Computed values

Pd8CuBi2 in C2/m; r²SCAN; bare Drude plasma energy 4.46 eV; minimum Drude plasma frequency over polarization directions 4.09 eV; −ε1/ε2 at 633 nm 0.42; solar absorptance of an opaque sample 35 %; luminous transmittance of a 10 nm thick film 28 %; bandwidth of hyperbolic dispersion 0.00 eV
Cr3Ga on top of AlSb (001); r²SCAN; interfacial energy 1.72 J m⁻²
Ta3Sn in Pm-3n; r²SCAN; lattice parameter along the a axis 5.299 Å; mass per unit volume 14.77 g/cm³; ⟨dNN⟩ 2.728 Å; shortest center-to-vertex distance in the Sn coordination polyhedron 2.962 Å; largest Sn–ligand distance in the first coordination shell 2.962 Å; vs experiment: a = 5.276 Å (A15)
ordered GeS0.5Te0.5 in Cm, No. 8, +1% biaxial strain in the (100) plane; SevenNet-l3i5 (machine-learned potential) (remark: doubtful: it relaxed to a cell whose proportions differ from the given one's by over 8%); frequency of the lowest Γ-point optical mode (negative values denote imaginary frequencies) 52.09 cm⁻¹
NaRaBS3 in C2/m, No. 12; r2SCAN shifted to the HSE06 gap; absorption threshold for vertical transitions at α = 1 μm⁻¹ 3.97 eV; calculated absorption edge offset above Eg 0.57 eV; absorption threshold for vertical transitions at α = 10 μm⁻¹ 4.38 eV; coefficient of direct absorption for 589 nm light 0.00 per μm; ideal solar cell efficiency for a 0.5 μm thick absorber with direct absorption only 0.2 %
β-Al0.25Ga1.75O3/β-In0.25Ga1.75O3 on β-Ga2O3(010); a dielectric-dependent hybrid+SOC; Ec(β-In0.25Ga1.75O3) - Ec(β-Al0.25Ga1.75O3) -0.458 eV; calculated bandgap of β-Al0.25Ga1.75O3 5.24 eV; calculated bandgap of β-In0.25Ga1.75O3 4.85 eV
Fe9Pt in P-6m2, No. 187, on the lattice of Ru9Pt; LAK; net spin moment 2.66 μ_B/atom
La2Ni3Zn2 in C2/m, No. 12; r²SCAN; bandwidth of hyperbolic dispersion 0.00 eV; mean ε2 over 800–2500 nm (interband only, no Drude term) 35
Sb2Se2Te in R-3m, No. 166, +3% shear strain between [11-20] and [0001]; LDA; frequency of the lowest Γ-point optical mode (negative values denote imaginary frequencies) 56.21 cm⁻¹
NaInBi in P4/nmm, No. 129; r2SCAN+rVV10; mass per unit volume 5.90 g/cm³; E_compound − E_competing phases 80 meV/atom; E_coh 2.32 eV/atom; density of states at the Fermi level 0.32 per eV per atom
TlCu4S3 (101) in P4/mmm, No. 123, outermost layer half a plane of Tl, subsurface Cu; r²SCAN; specific surface energy 0.31 J m⁻²
ordered ZnTe0.25Se0.75 in P-43m, No. 215, point defect F_Se, in the growth that favours it most; r2SCAN+rVV10 with HSE06 band edges; energy of defect formation with the Fermi level at the gap centre 1.12 eV
dilead silicate in C2/c, No. 15; r²SCAN; calculated Eg^dir 3.13 eV; calculated Eg (with SOC) 2.99 eV
Cs4Pt2S2TeSe in Cm, at 2 GPa; r²SCAN; frequency of the lowest Γ-point optical mode (negative values denote imaginary frequencies) 38.73 cm⁻¹; orientationally averaged electronic relative permittivity εr,∞ 5.764; orientationally averaged refractive index in the long-wavelength limit 2.401
KSrF4 in I41/amd, No. 141; r²SCAN; ε1 at 633 nm 0.63; imaginary dielectric function ε2(633 nm) 0.19
LuBi2O4I in P4/mmm, No. 123, positive charge carriers (holes); r2SCAN+SOC; S (300 K, doping 1e+18 cm⁻³) 611 μV/K; S (300 K, doping 1e+19 cm⁻³) 413 μV/K; S (300 K, doping 1e+20 cm⁻³) 216 μV/K; S (300 K, doping 1e+21 cm⁻³) 52 μV/K